Simulation summary

[the study of doping limits (r2SCAN+rVV10, against HSE06's band edges)] ZnBeSi2N4 (No. 82): upper limit of the Fermi level under n-type doping, measured down from the CBM = 0.522 eV, lowest Fermi level attainable by p-type doping, referenced to the VBM = 1.90 eV
[the study of doping limits (r2SCAN, against HSE06's band edges)] MgZnSi2P4 (No. 82): upper limit of the Fermi level under n-type doping, measured down from the CBM = -0.16 eV, lowest Fermi level attainable by p-type doping, referenced to the VBM = 0.51 eV
[the study of doping limits (r2SCAN+rVV10, against HSE06's band edges)] CON6 (No. 62): upper limit of the Fermi level under n-type doping, measured down from the CBM = 2.70 eV
[the study of doping limits (r2SCAN, against HSE06's band edges)] CuGa2AsS2 (I-4m2): upper limit of the Fermi level under n-type doping, measured down from the CBM = -0.15 eV, lowest Fermi level attainable by p-type doping, referenced to the VBM = 0.07 eV, lower of the n-type and p-type doping limits = -0.15 eV
[the study of doping limits (r2SCAN+rVV10, against HSE06's band edges)] Ag2HgSnTe2S2 (C2): upper limit of the Fermi level under n-type doping, measured down from the CBM = -0.09 eV, lowest Fermi level attainable by p-type doping, referenced to the VBM = 0.20 eV, max(n-type doping limit below CBM, p-type doping limit above VBM) = 0.20 eV
[the study of doping limits (r2SCAN+rVV10, against HSE06's band edges)] Ca2Ge (Pnma): upper limit of the Fermi level under n-type doping, measured down from the CBM = -0.61 eV, lowest Fermi level attainable by p-type doping, referenced to the VBM = -0.72 eV
[the study of doping limits (r2SCAN+rVV10, against HSE06's band edges)] Mg3ZnS4 (P-43m): upper limit of the Fermi level under n-type doping, measured down from the CBM = 0.05 eV, lowest Fermi level attainable by p-type doping, referenced to the VBM = 0.37 eV
[the study of doping limits (r2SCAN, against HSE06's band edges)] LiCaN (No. 62): upper limit of the Fermi level under n-type doping, measured down from the CBM = -0.19 eV, lowest Fermi level attainable by p-type doping, referenced to the VBM = 0.34 eV
[the study of doping limits (r2SCAN, against HSE06's band edges)] Cu2InAlS4 (No. 121): upper limit of the Fermi level under n-type doping, measured down from the CBM = 0.23 eV, lowest Fermi level attainable by p-type doping, referenced to the VBM = -0.20 eV
[the study of doping limits (r2SCAN, against HSE06's band edges)] TlYO3 (R3c): upper limit of the Fermi level under n-type doping, measured down from the CBM = -0.73 eV, lowest Fermi level attainable by p-type doping, referenced to the VBM = 0.98 eV